First-principles data

r2SCAN meta-GGA gives IrLi2P [P63/mmc, hexagonal] a cell volume of 112.8 Å³, a number of formula units Z of 2 and a volume per atom of 14.10 Å³.
GGA-PBEsol predicts that Co2HfSn [P4/mmm, tetragonal] has a cell volume (Z = 1) of 59.60 Å³.
r2SCAN meta-GGA gives BaIO6Tl [P312, trigonal] a cell volume (Z = 1) of 150.5 Å³.
GGA-PBE predicts that α-NiS [P63/mmc, hexagonal] has a volume of the conventional unit cell of 53.53 Å³ and a number of formula units Z of 2.
r2SCAN+rVV10 gives Zr3O3N2 [Cmcm] a unit-cell volume (Z = 4) of 456.0 Å³ and a volume per atom of 14.25 Å³.
rev-vdW-DF2 predicts that S2Sb3ScSe2Te2 [Cm, monoclinic] has a volume of the unit cell of 555.9 Å³ and a number of formula units Z of 2.
AM05 predicts that Cu3VSe3S [R3m] has a unit cell volume (hexagonal axes) of 497.8 Å³ and a number of atoms in the cell of 24.
PET-OMat-S (machine-learned potential) gives Pd6MnO8 [Fm-3m] a volume of the conventional unit cell of 724.8 Å³, a number of atoms in the cell of 60 and a volume per atom of 12.08 Å³.
DFT-LDA gives GaIn3Se4 [I-42m, tetragonal] a unit cell volume of 396.5 Å³, a number of atoms in the cell of 16 and a volume per atom of 24.78 Å³.
r2SCAN+D3(BJ) gives Cu2NaPS2Se2 [Fmm2, orthorhombic] a cell volume V of 639.1 Å³ and a number of atoms in the cell of 32.
r2SCAN meta-GGA gives GeRhTh [I41md, tetragonal] a volume of the conventional unit cell of 258.1 Å³ and a number of atoms in the cell of 12.
DFT-LDA gives LiIn3 [Pm-3m] a cell volume of 86.07 Å³ and a number of formula units Z of 1.
r2SCAN meta-GGA predicts that CuKSe [Cmcm, orthorhombic] has a unit-cell volume (12 atoms) of 331.8 Å³ and a volume per atom of 27.65 Å³.
MACE-MPA-0+D3(BJ) (machine-learned potential) gives AgAlSe2 [P3m1, trigonal] a conventional cell volume (4 atoms) of 84.07 Å³.
GGA-PBEsol predicts that Cd3LaY2 [P-3m1, trigonal] has a cell volume V of 158.6 Å³ and a number of atoms in the cell of 6.
SevenNet-0 (machine-learned potential) predicts that Zn2HfGeO6 [R3] has a unit cell volume (hexagonal axes, Z = 3) of 325.4 Å³ and a volume per atom of 10.85 Å³.
PET-MAD-S 1.6+D3(BJ) (machine-learned potential) predicts that zinc-blende HgSe [F-43m, cubic] has a volume of the conventional unit cell of 234.2 Å³ and a number of atoms in the cell of 8.
r2SCAN meta-GGA predicts that Ir2MgSn [Fm-3m, cubic] has a conventional cell volume (Z = 4) of 251.4 Å³.
r2SCAN+U+rVV10 predicts that H6MnNiO6 [P1, triclinic] has a unit cell volume of 97.44 Å³ and a number of atoms in the cell of 14.
r2SCAN meta-GGA gives Nb6Si2B [P-62m] a unit-cell volume (9 atoms) of 140.3 Å³ and a volume per atom of 15.59 Å³.
r2SCAN meta-GGA gives Cd2Al2S5 [P-3m1] a cell volume of 194.4 Å³ and a number of atoms in the cell of 9.
r2SCAN+rVV10 gives K2MgPa2Se6 [C2/m, monoclinic] a volume of the conventional unit cell of 682.9 Å³ and a number of atoms in the cell of 22.
r2SCAN meta-GGA predicts that HgTe [P63mc, hexagonal] has a cell volume (Z = 4) of 284.4 Å³.
GGA-PBE predicts that Mo3ZnN [Pm-3m] has a cell volume V of 68.99 Å³ and a number of atoms in the cell of 5.
HSE06 hybrid DFT predicts that CaH6IrLi [F-43m, cubic] has a unit cell volume (36 atoms) of 343.6 Å³ and a volume per atom of 9.545 Å³.
r2SCAN-L predicts that CuSe2Tl [I-42d, tetragonal] has a cell volume of 419.7 Å³, a number of formula units Z of 4 and a volume per atom of 26.23 Å³.
r2SCAN+rVV10 predicts that defect chalcopyrite Ga2S4Zn [I-4, tetragonal] has a unit cell volume (14 atoms) of 288.1 Å³ and a volume per atom of 20.58 Å³.
r2SCAN+rVV10 predicts that AlBCaO4 [Ccc2, orthorhombic] has a unit cell volume of 716.8 Å³, a number of atoms in the cell of 56 and a volume per atom of 12.80 Å³.
SevenNet-0+D3(BJ) (machine-learned potential) gives O8SiZr3 [P-4m2, tetragonal] a volume of the unit cell of 129.3 Å³ and a number of atoms in the cell of 12.
Buckingham (force field) predicts that anatase TiO2 [I41/amd] has a unit-cell volume (12 atoms) of 136.0 Å³.
HSE06+D3(BJ) predicts that Hf2Se6Zr [R-3, rhombohedral] has a volume of the conventional unit cell (hexagonal axes, Z = 3) of 640.1 Å³.
r2SCAN+U gives BaCr2(P2O7)2 [P-1] a volume of the conventional unit cell of 276.8 Å³ and a number of formula units Z of 1.